Task: estimate the PET-MAD-S 1.6 (machine-learned potential) result for Cu1 Ta1 (space group Cmcm, #63) (remark: doubtful: it relaxed to a cell whose proportions differ from the given one's by over 8%).
Answer: cell volume V (8 atoms) 119.4 Å³ and volume per atom 14.92 Å³